Computed values

* Sc5CN4 in I4/m: r2SCAN cell volume 232.8 Å³, number of formula units Z 2, volume per atom 11.64 Å³